vdW-DF-C09 predicts that the (11-20) surface plane of Ba2PI (R-3m) (11.7 Å thick) has a surface electron affinity (EA) of 1.37 eV.
DFT-r2SCAN gives PuCaN2 (R-3m) a formation energy from the elements of -1.45 eV atom⁻¹.
r²SCAN+rVV10 predicts that CoAuSb6 (C2/m) has a 3d orbital population per Co atom (occupied states) of 8.0, an occupied Co 3d band centre relative to E_F of -2.12 eV, a 5d orbital population per Au atom (occupied states) of 9.5, an occupied Au 5d band centre relative to E_F of -5.72 eV, a 5s orbital population per Sb atom (occupied states) of 1.8 and an occupied Sb 5s band centre relative to E_F of -9.68 eV.
DFT-PBEsol gives B5N3PAs (Imm2) (at p = 6 GPa) a lowest zone-center optical phonon frequency (negative if imaginary) of 146.9 cm^-1, a lattice thermal conductivity (κ_xx + κ_yy + κ_zz)/3 at 300 K of 110.8 W m⁻¹ K⁻¹ and an average κ_L at 300 K (isotopically pure) of 117.3 W m⁻¹ K⁻¹.